Simulation summary

Calculations on URhGa5 (P4/mmm, tetragonal) with r²SCAN yield a magnetic moment of 0.00 μB per formula unit. Calculations on MnCoAs4 (P2/m, monoclinic) with LDA (remark: another spin order may be lower) yield a total spin moment per formula unit of 0.64 μB. Calculations on Ti4MnC3 (P63/mmc, hexagonal) with r²SCAN yield a net magnetic moment per f.u. of 0.00 μB. With PBEsol+SOC, we obtain for Li4IrO4 (I4/m) (remark: not the ground state) a total spin moment of 2.63 μB/formula unit. Calculations on MgNiFeSnSe4 (P4mm, tetragonal) with r²SCAN+rVV10 yield a total spin moment per formula unit of 0.15 μB. Calculations on Nb3Mo3Rh2 (R32) with PBE yield a total spin moment of 0.00 μB/formula unit. Calculations on Ti6C3O4 (R-3m, rhombohedral) with r²SCAN yield a total magnetic moment of 0.00 μB/formula unit. Calculations on Ga4Ge3O12 (C2/m, monoclinic) with HSE06 yield a net magnetic moment of 0.00 μB/formula unit.